Calculated properties

CsDyVBr6 (space group P312)
functional: r2SCAN+U+rVV10 shifted to the HSE06 gap
refractive index perpendicular to the c axis at 589 nm: 1.77
index of refraction along c at a wavelength of 589 nm: 1.76

C$_{8}$H$_{5}$ClN$_{2}$O$_{6}$ (space group P$\bar{1}$)
functional: r2SCAN+rVV10 shifted to the HSE06 gap
index of refraction at 589 nm for light polarized 46° from the c-axis: 1.62
index of refraction at 589 nm for light polarized 53° from the c-axis: 1.90
n(589 nm) at 39° from the a axis: 2.00

FeZnRb$_{2}$Cs$_{4}$O$_{5}$ (space group Cm)
functional: r2SCAN+U shifted to the HSE06 gap
index of refraction at 589 nm for light polarized 39° from the c-axis: 1.92
refractive index at 589 nm for light polarized along b: 1.93
n(589 nm) at 42° from the a axis: 1.95

Ba2Cu2S3 (space group C2/m)
functional: r2SCAN+rVV10 shifted to the HSE06 gap
index of refraction at 589 nm for light polarized 27° from the c-axis: 2.44
n(589 nm) at 17° from the a axis: 2.83
refractive index at 589 nm for light polarized along b: 2.90

TeAt3 (space group C2/m)
functional: r2SCAN+rVV10 shifted to the HSE06 gap
n(589 nm) at 39° from the a axis: 3.26
index of refraction at 589 nm for light polarized 29° from the c-axis: 5.04
refractive index at 589 nm for light polarized along b: 8.87

Cs$_{2}$Se (space group Fdd2)
functional: r2SCAN+rVV10 shifted to the HSE06 gap
refractive index at 589 nm for light polarized along a: 2.09
refractive index at 589 nm for light polarized along b: 2.05
index of refraction along c at a wavelength of 589 nm: 2.06

UBa$_{2}$Li$_{2}$S$_{5}$ (space group C2/m)
functional: r2SCAN shifted to the HSE06 gap
n(589 nm) at 22° from the a axis: 2.18
index of refraction at 589 nm for light polarized 50° from the c-axis: 2.30
refractive index at 589 nm for light polarized along b: 2.49

AuYTe$_{2}$ (space group Cm)
functional: r2SCAN+rVV10 shifted to the HSE06 gap
n(589 nm) at 44° from the a axis: 4.12
index of refraction at 589 nm for light polarized 28° from the c-axis: 4.28
refractive index at 589 nm for light polarized along b: 4.68